DFT results

Crystal, Symmetry, System, Theory, Mean nearest-neighbour distance [Å], Average nearest-neighbor distance at the 3-coordinate S site [Å]
SnPt2MoS8, "P2/m, no. 10", lattice parameters set to SnPt2MoSe8 values, r²SCAN+rVV10, 2.451, 2.490